Q: What does r2SCAN meta-GGA give for Ni6GeSi in Fm-3m, no. 225?
A: The ΔEf is -0.34 eV per atom.

Q: What does r2SCAN meta-GGA give for Ba2CaBiO5 in Cmc21, no. 36?
A: The average Bader volume of Ba is 23.9 Å³, the average Bader volume of Ca is 12.3 Å³, the average Bader volume of Bi is 17.2 Å³ and the average Bader volume of O is 16.0 Å³.